{"formula": "InNbHf₂", "sg": "Fm3̄m", "case": "(111)-oriented surface", "xc": "r²SCAN", "specific surface energy [J m⁻²]": 2.0}